formula  space group  theory  correction by AFQMC to the cohesive energy [eV per atom]
RbYO$_2$  R$\bar{3}$m  AFQMC on cohesion (against r2SCAN)  0.08
ZnAl$_2$Se$_2$S$_2$  C2  AFQMC on cohesion (against r2SCAN)  0.07